Calculated properties

compound; symmetry; method; exfoliation energy [meV/Å²]; exfoliation energy [meV/atom]; exfoliation energy without relaxing the layer [meV/Å²]
Sb4O5Cl2; P21/c; r2SCAN+rVV10; 33.6; 105; 42.4